rev-vdW-DF2 gives TaSi7C4Ge4 [P3m1] a volume of the unit cell of 238.4 Å³ and a number of atoms in the cell of 16.

MACE-MPA-0 (machine-learned potential) predicts that Lu2PdAg [P4/mmm] has a volume of the unit cell of 86.41 Å³ and a number of atoms in the cell of 4.

DFT-r2SCAN predicts that YbPdIn2 [Cmcm] has a cell volume of 356.8 Å³, a number of formula units Z of 4 and a volume per atom of 22.30 Å³.

PET-OMat-S (machine-learned potential) predicts that Ta2Nb2AsP3 [Pmm2] has a conventional cell volume of 131.6 Å³ and a number of formula units Z of 1.

DFT-r2SCAN gives ZnSc2S4 [Fd-3m] a conventional cell volume (Z = 8) of 1157 Å³.

r²SCAN+rVV10 gives Rb8I4Br3Cl [R-3m] a unit cell volume (hexagonal axes) of 2088 Å³ and a number of formula units Z of 3.

DFT-PBEsol predicts that AuCuZnAl [P4mm] has a unit cell volume of 56.55 Å³ and a number of formula units Z of 1.

PET-MAD-S 1.6 (machine-learned potential) predicts that W2Nb2Si7Ge [I4mm] has a unit-cell volume (24 atoms) of 337.8 Å³.

DFT-HSE06 gives B2 IrAl a conventional cell volume (Z = 1) of 26.66 Å³.

MACE-MPA-0 (machine-learned potential) gives V2Ru [P-3m1] a unit cell volume of 81.28 Å³ and a number of atoms in the cell of 6.

MACE-MPA-0 (machine-learned potential) predicts that MnSbS2Cl [Pnma] (remark: not the ground state) has a cell volume (Z = 4) of 491.6 Å³ and a volume per atom of 24.58 Å³.

DFT-PBEsol predicts that PbMg5Te2Se4 [Cm] has a conventional cell volume (Z = 2) of 709.2 Å³ and a volume per atom of 29.55 Å³.